Simulation summary

AlGaSe3 (Pmm2), superlattice period 2 + 2 by r²SCAN -> E_f -0.85 eV atom⁻¹
SrPdPtP (Imm2) by r²SCAN -> E_f -0.93 eV atom⁻¹
Mo10Si6C (P-31m) by SG4 (remark: doubtful: it includes the strain energy of another functional's geometry) -> E_f -0.46 eV atom⁻¹
Hf3Co8Au (P3m1) by r²SCAN -> E_f -0.24 eV atom⁻¹
La2GaSn2Ge (P-6m2) by HSE (remark: doubtful: it includes the strain energy of another functional's geometry) -> E_f -0.67 eV atom⁻¹
MnCoNiIn (F-43m) by r²SCAN -> E_f -0.16 eV atom⁻¹
Ti2Nb2NiCu3 (Pmm2) by SevenNet-0 (machine-learned potential) -> E_f -0.12 eV atom⁻¹
C12H14MgN4O10 (P-1) by r2SCAN+rVV10 -> E_f -0.74 eV atom⁻¹
TiVO3 (R3c) by r2SCAN+U -> E_f -2.89 eV atom⁻¹
CaAg2Te2 (P-3m1) by SCAN (remark: doubtful: it includes the strain energy of another functional's geometry) -> E_f -0.76 eV atom⁻¹
SnGeS2 (P21/c) by r2SCAN+rVV10 -> E_f -0.40 eV atom⁻¹
ScCuP2Se6 (P-31c) by PET-OMAD-S+D3(BJ) (machine-learned potential) -> E_f -0.46 eV atom⁻¹
Fe2Co2Cu5Au3 (Cm) by PET-OMat-S (machine-learned potential) -> E_f 0.11 eV atom⁻¹
LiSc3S4 (Cmmm) by r²SCAN -> E_f -2.09 eV atom⁻¹
CoFeVO5 (Pnma) by r2SCAN+U -> E_f -1.87 eV atom⁻¹
V6CoSi (Pm-3) by r²SCAN -> E_f -0.30 eV atom⁻¹
HfTiTe3 (P2_1/m) by r²SCAN (remark: doubtful: it includes the strain energy of another functional's geometry) -> E_f -0.85 eV atom⁻¹
Mo3Rh (Pm-3n) by HSE (remark: doubtful: it includes the strain energy of another functional's geometry) -> E_f 0.05 eV atom⁻¹
Mg17In12 (I-43m) by r²SCAN -> E_f -0.09 eV atom⁻¹
CaYRh2 (P4/mmm) by PET-OMat-S (machine-learned potential) -> E_f -0.60 eV atom⁻¹
Fe2Ga (P-62m) by r²SCAN -> E_f -0.05 eV atom⁻¹
Zr8RhPd3 (P4/mmm) by r²SCAN -> E_f -0.51 eV atom⁻¹
HfSb2O7 (C2/c) by r²SCAN -> E_f -2.11 eV atom⁻¹
CuBiTiS4 (Imma) by GGA-PBEsol -> E_f -0.75 eV atom⁻¹